| Crystal | Space group | Case | Functional | Remark | Result |
|---|---|---|---|---|---|
| AlGa<sub>4</sub>Mg | P-6m2 | - | r²SCAN | - | electron occupation of the 4s subshell per gallium atom 1.1; normalized first moment of the occupied Ga 4s projected density of states about E<sub>F</sub> -6.62 eV; electron occupation of the 4p subshell per gallium atom 2.3; normalized first moment of the occupied Ga 4p projected density of states about E<sub>F</sub> -3.84 eV; electron occupation of the 3p subshell per aluminum atom 1.6; normalized first moment of the occupied Al 3p projected density of states about E<sub>F</sub> -4.93 eV |
| Cs6HgBr5 | C2/m | - | r2SCAN+rVV10 shifted to the HSE06 gap | - | refractive index for 589 nm light polarised at an angle of 35° to the a-axis 1.62; real part of the refractive index for E ∥ b at 589 nm 1.76; index of refraction at 589 nm for light polarized 17° from the c-axis 1.78 |
| LaNiRhY | Amm2 | - | r²SCAN | - | interband part of Im ε(ω) at a photon energy of 0.5 eV 37; interband part of Im ε(ω) at a photon energy of 0.75 eV 31; interband part of Im ε(ω) at a photon energy of 1 eV 35; interband part of Im ε(ω) at a photon energy of 1.25 eV 27; interband part of Im ε(ω) at a photon energy of 1.5 eV 28; interband part of Im ε(ω) at a photon energy of 2 eV 23 |
| PdPuS<sub>2</sub> | P2<sub>1</sub>/c | - | r²SCAN | - | ΔH<sub>f</sub> -1.42 eV per atom |
| Pm-3m HoMg(111) on R-3c AlF3(0001) | - | - | r2SCAN+rVV10 | this method failed a lab check: work of separation | ideal work of separation 1.75 J m-2 |
| AlBa<sub>2</sub>O<sub>6</sub>V | Fm-3m | - | PBEsol | - | bulk modulus B 177 GPa |
| CS<sub>4</sub>Sc<sub>5</sub> | I4/m | - | r²SCAN | - | electron occupation of the 3d subshell per scandium atom 1.9; electron occupation of the 2p subshell per carbon atom 3.5; normalized first moment of the occupied C 2p projected density of states about E<sub>F</sub> -2.80 eV; electron occupation of the 3p subshell per sulfur atom 4.8; normalized first moment of the occupied S 3p projected density of states about E<sub>F</sub> -5.40 eV |
| amorphous Al–Sr–Ti–O (24.9 at.% Al, 10.2 at.% Sr, 5.7 at.% Ti and 59.1 at.% O) | - | - | r2SCAN+rVV10 | a learned potential made the glass | phonon heat capacity C<sub>v</sub>(500 K) in the harmonic approximation 0.769 kJ/(kg K); phonon heat capacity C<sub>v</sub>(600 K) in the harmonic approximation 0.803 kJ/(kg K) |
| Er<sub>2</sub>HfK<sub>2</sub>Se<sub>6</sub> | C2/m | - | r2SCAN+rVV10 | 4f levels left out | distance to the convex hull 8 meV atom⁻¹; theoretical density 5.54 g/cm3; formation enthalpy with spin-orbit coupling -1.898 eV per atom |
| CaLi4As2 | R-3m | - | SevenNet-0 (machine-learned potential) | - | lowest zone-center optical phonon frequency (negative if imaginary) 85.78 cm-1 |
| Al<sub>14</sub>GaSi | Amm2 | - | r²SCAN | - | density of states at the Fermi energy 0.36 per eV per atom |
| S<sub>3</sub>SeSn<sub>2</sub> | Cm | - | r2SCAN and r2SCAN+rVV10 | signs depend on the cell's orientation | r23 (electronic contribution) 0.41 pm/V; r42 (electronic contribution) 0.45 pm/V; r11 (electronic contribution) 0.52 pm/V; r53 (electronic contribution) 0.28 pm/V; r31 (electronic contribution) 0.25 pm/V; r13 (electronic contribution) 0.10 pm/V |
| Ba3ZrOs2O9 | P63/mmc | 189Os Mössbauer spectrum | r²SCAN | - | Os IS (vs. 189Ir source) 0.79 mm/s |
| MgZn2P2 | P-3m1 | - | r²SCAN | - | rms atomic displacement of magnesium per Cartesian direction at 298 K 0.119 Å; rms atomic displacement of zinc per Cartesian direction at 298 K 0.103 Å; rms atomic displacement of phosphorus per Cartesian direction at 298 K 0.088 Å |
| Cs2Pd(SO4)2 | P-1 | - | r²SCAN | - | distance to the convex hull 0.0 meV atom⁻¹; E<sub>coh</sub> per atom 4.25 eV per atom; theoretical density 3.66 g/cm3 |
| HfMnRuZr | P4mm | - | r²SCAN | - | abs. cross section per particle volume (small sphere in water, 400–700 nm) 13 μm²/μm³; abs. cross section per particle volume (small sphere in water, 700–1350 nm) 6.0 μm²/μm³ |
| K<sub>4</sub>Nb<sub>8</sub>O<sub>34</sub>P<sub>4</sub>Si | P-4m2 | V<sub>O</sub>, 4j, frac. coords. 0.13 0 0.35 | r2SCAN with HSE06 band edges | further charges may be stable; By its imaginary polar vibration the perfect crystal would distort at 0 K, and these numbers are for the undistorted form | N<sub>unpaired</sub> (q = +2) 0.00; N<sub>unpaired</sub> (q = +1) 1 |
| amorphous CoFeB (atomic ratio Co:Fe:B = 75:11:14) | - | - | r²SCAN | a learned potential made the glass | mass per unit volume 8.39 g/cm3 |
| ferrous orthosilicate | R-3 | - | r2SCAN+U | - | rms atomic displacement of iron per Cartesian direction at 0 K 0.041 Å; rms atomic displacement of silicon per Cartesian direction at 0 K 0.039 Å; rms atomic displacement of oxygen per Cartesian direction at 0 K 0.054 Å |
| Ca<sub>2</sub>Cu<sub>3</sub>Si<sub>2</sub> | C2/m | - | r²SCAN | - | real dielectric function ε<sub>1</sub>(633 nm) -3.7; absorptive part ε<sub>2</sub> of the complex permittivity for 633 nm light 14 |
| Pb2HfO6 | P21/c | - | r²SCAN | - | r2SCAN high-frequency relative permittivity 6.03 |
| PaP2O6F2 | P-3m1 | - | r2SCAN+rVV10 shifted to the HSE06 gap | - | long-wavelength refractive index 1.61; electronic dielectric constant 2.60; 589 nm refractive index 1.63; Δn (long-wavelength limit) 0.061; refractive-index anisotropy at 589 nm 0.063; Abbe value 66 |
| CuPt<sub>6</sub>Sb | P4/mmm | P4/mmm configuration, 67% heteroatomic pairs | HSE06 | doubtful | average DOS within approximately ±0.4 eV of the Fermi level 0.552 states/eV per atom |
| cubic HfO<sub>2</sub>(111) on top of orthorhombic LaOS(110) | - | - | r2SCAN+rVV10 | - | ideal work of separation 0.80 J m-2; minimum atom–atom distance between film and substrate 2.47 Å; interface dipole Δ 1.16 eV |
| Ca<sub>5</sub>Mg<sub>6</sub>Y | Immm | - | r²SCAN | - | C<sub>11</sub> 62.9 GPa; C<sub>12</sub> 23.8 GPa; C<sub>13</sub> 0.1 GPa; C<sub>22</sub> 40.4 GPa; C<sub>23</sub> 23.7 GPa; C<sub>33</sub> 63.1 GPa |
| tetragonal TaMoN(001) on top of cubic VN(100) | - | - | r2SCAN+rVV10 | - | ideal work of separation 1.24 J m-2; minimum atom–atom distance between film and substrate 2.50 Å; work function of TaMoN minus that of VN -1.04 eV |
| HfN<sub>4</sub>Ru<sub>3</sub> | Pm-3m | - | PBEsol | without LO-TO splitting | ω<sub>max</sub>(Γ) 472 cm-1 |
| NdPdBi | F-43m | - | r2SCAN+SOC | The undoped crystal's own electrons and holes change the coefficient by 10 μV/K or more up to 10¹⁹ per cm³ at 300 K, up to 10¹⁹ at 600 K and up to 10²⁰ at 900 K, and the second set's often at heavier doping and lower temperature too. Those values, of which some even have their sign reversed, hang on the gap, and on giving electrons and holes the same relaxation time. In the DFT code and without spin-orbit coupling, HSE06 gives these bands a gap of 0.35 eV | intrinsic Seebeck coefficient at room temperature 40 uV/K; intrinsic Seebeck coefficient at 600 K -4 uV/K; intrinsic Seebeck coefficient at 900 K -22 uV/K |
| wurtz-stannite Ag<sub>2</sub>S<sub>4</sub>SiZn | - | electrons as charge carriers | r2SCAN+SOC | - | peak thermoelectric power factor per relaxation time at room temperature 1.9 ×10¹⁰ W/(m K² s); peak thermoelectric power factor per relaxation time at 600 K 5.3 ×10¹⁰ W/(m K² s); peak thermoelectric power factor per relaxation time at 900 K 9.4 ×10¹⁰ W/(m K² s) |
| BaMg<sub>5</sub>Zn<sub>2</sub> | Immm | - | r²SCAN | - | real dielectric function ε<sub>1</sub>(633 nm) -14; absorptive part ε<sub>2</sub> of the complex permittivity for 633 nm light 18 |
| At<sub>2</sub>BrLa | Cmcm | - | r2SCAN+rVV10 | - | average atomic basin volume of lanthanum from Bader analysis 22.8 Å^3; average atomic basin volume of astatine from Bader analysis 48.1 Å^3; average atomic basin volume of bromine from Bader analysis 38.2 Å^3 |
| Br<sub>6</sub>CrHo | C2 | - | r2SCAN+U+rVV10 | - | m<sub>e</sub>* at 7° from [101] 1.4 m₀; electron effective mass along [010] 4.8 m₀; m<sub>e</sub>* at 6° from [10−1] 20 m₀ |